Ag2FeF8 (P-3m1) by r²SCAN+U => d(log moment)/d(log volume) 0.09, bulk modulus B 82.5 GPa
CuPtCoTi (#47) by r2SCAN => d(log moment)/d(log volume) 10.3, bulk modulus B 171 GPa
CeIr2Si2 (I4/mmm) by r2SCAN => d(log moment)/d(log volume) 2.51, bulk modulus B 154 GPa
CuPt4Ni5 (#12) by r2SCAN => d(log moment)/d(log volume) 1.07, bulk modulus B 218 GPa
NiCo8Y3 (#166) by r2SCAN => d(log moment)/d(log volume) 0.87, bulk modulus B 115 GPa
Co3Fe4 (#12) by r2SCAN => d(log moment)/d(log volume) 0.41, bulk modulus B 196 GPa
RhCoSb2 (#164) by r2SCAN => d(log moment)/d(log volume) 15.6, bulk modulus B 127 GPa
Sr3Ba (#10) by r2SCAN => d(log moment)/d(log volume) 0.83, bulk modulus B 10.7 GPa
InZnGd (#194) by r2SCAN => d(log moment)/d(log volume) -0.02, bulk modulus B 65.8 GPa
Co2Ca2As2N (#12) by r2SCAN => d(log moment)/d(log volume) 1.76, bulk modulus B 69.9 GPa
Rh2MnNb (#123) by r2SCAN => d(log moment)/d(log volume) 0.73, bulk modulus B 207 GPa
Al2Y6La (#12) by r2SCAN => d(log moment)/d(log volume) -0.08, bulk modulus B 44.8 GPa